Mg4BiAsN6 in Cm was studied in HSE06 hybrid DFT, where its theoretical band gap Eg equals 2.43 eV. Within HSE06 hybrid DFT, PdCrTe6 in P-1 is found to have a theoretical band gap Eg of 0.00 eV. Pb4Ga4GeS12 in P-421c ((001) in-plane biaxial strain of +3.6%) was studied in TASK, where its theoretical band gap Eg equals 3.62 eV. In experiments on unstrained Pb4Ga4GeS12 (tetragonal, P-421c), the band gap is 2.35 eV (approximate). Sr2Cu2S3 in C2/m was studied in HSE06 hybrid DFT, where its theoretical band gap Eg equals 2.39 eV. Mn2FeAs2 in Ibam was studied in HSE06 hybrid DFT, where its theoretical band gap Eg equals 0.00 eV. nickel metasilicate in R-3 (uniaxial strain ε = -1.5% along [0001]) was studied in r2SCAN meta-GGA, where its theoretical band gap Eg equals 2.63 eV. Ga3Al4P6As in R3m (+3.6% biaxial strain in the (0001) plane) was studied in HSE06 hybrid DFT, where its theoretical band gap Eg equals 1.98 eV. In2AlNAs2 in I-4m2 ((001) in-plane biaxial strain of -0.5%) was studied in r2SCAN meta-GGA, where its theoretical band gap Eg equals 0.00 eV. Within HSE06 hybrid DFT, SrEuAuBi in F-43m is found to have a theoretical band gap Eg of 0.33 eV. Y2PtAg in Fm-3m was studied in HSE06 hybrid DFT, where its theoretical band gap Eg equals 0.00 eV. Within r²SCAN+rVV10, Tl2GaAlS4 in I-4 is found to have a theoretical band gap Eg of 2.45 eV. Within r2SCAN meta-GGA, lithium lutetium silicate in Pnma is found to have a theoretical band gap Eg of 5.42 eV.